Simulation summary

Task: estimate the r²SCAN+rVV10 result for ReO2Cl3 (Pnnm).
Answer: electron effective mass m* 17.00 m_e